First-principles data

Compound	Symmetry	System	Method	Remark	Result
trigonal AgS2Sc	P-3m1, trigonal	Ag self-interstitial	HSE06	-	ε(+/0) − E_v 1.92 eV; E_c − ε(+/0) 0.01 eV
HfZrO4	Pc	Sr on Hf's site next to W on Hf's site, an ordered alloy	r²SCAN	some electrons of Sr_Hf–W_Hf(-5) may be the host's own; Sr_Hf–W_Hf(-5) may not be converged; some electrons of Sr_Hf–W_Hf(-6) may be the host's own; Sr_Hf–W_Hf(-6) may not be converged	ε(5-/6-) − E_v 4.64 eV
non-crystalline TiO2	-	Mg-for-Ti substitution, mean value for the sites sampled	HSE06	this method failed its lab check; a learned potential made the glass	ε(0/-) − E_v 2.35 eV; E_c − ε(0/-) 1.89 eV; ε(-/2-) − E_v 1.34 eV; E_c − ε(-/2-) 2.90 eV; ε(0/2-) − E_v 1.85 eV; E_c − ε(0/2-) 2.40 eV
alpha-pentalithium aluminate	-	Al antisite on the Li site, on the 8c site with fractional coordinates (0.1, 0.14, 0.13)	HSE06	further charges may be stable	ε(2+/+) − E_v 5.04 eV; E_c − ε(2+/+) 1.58 eV; ε(+/0) − E_v 5.50 eV; E_c − ε(+/0) 1.13 eV
zinc-blende GaAs	F-43m	Si on Ga's site next to interstitial H	r²SCAN	-	ε(2+/0) − E_v 0.03 eV
monoclinic N10Si7Sr	Pc, monoclinic	Si vacancy defect, Wyckoff site 2a, x = 0.84, y = 0.4, z = 0.59	r2SCAN with HSE06 band edges	-	ε(3-/4-) − E_v 3.32 eV; E_c − ε(3-/4-) 2.00 eV
Cs2Ac2ZrSe6	C2/m	Se vacancy, site 8j at 0.21 0.15 0.69	r2SCAN+rVV10 with HSE06 band edges	further charges may be stable	ε(2+/+) − E_v 1.81 eV; E_c − ε(2+/+) 0.88 eV
hexagonal As2CaGa2	P63/mmc, hexagonal	C-for-As substitution	r2SCAN with HSE06 band edges	-	ε(0/-) − E_v 0.01 eV; E_c − ε(0/-) 0.47 eV